Simulation summary

| crystal | symmetry | functional | extinction coefficient at 193 nm |
|---|---|---|---|
| Au6InSn | P-6m2 | DFT (r2SCAN) | 1.688 |